{"formula": "MgCN2", "sg": "R-3m, no. 166", "case": "temperature: 300", "xc": "DFT (r2SCAN)", "c-axis lattice thermal conductivity at 300 K from the Boltzmann transport equation with r2SCAN [W/m-K]": 28.25}
{"formula": "SiS", "sg": "Cmc2_1, no. 36", "case": "temperature: 300", "xc": "r2SCAN+D4", "c-axis lattice thermal conductivity at 300 K from the Boltzmann transport equation with r2SCAN [W/m-K]": 13.37}
{"formula": "GaCuGe2P4", "sg": "P-42m, no. 111", "case": "temperature: 300", "xc": "r2SCAN+rVV10", "c-axis lattice thermal conductivity at 300 K from the Boltzmann transport equation with r2SCAN [W/m-K]": 56.94, "increase in lattice thermal conductivity on isotopic purification at 300 K (dispersion-corrected r2SCAN) [%]": 11.2}
{"formula": "CdGa4P4S", "sg": "R3m", "case": "temperature: 300", "xc": "DFT (r2SCAN)", "c-axis lattice thermal conductivity at 300 K from the Boltzmann transport equation with r2SCAN [W/m-K]": 11.11}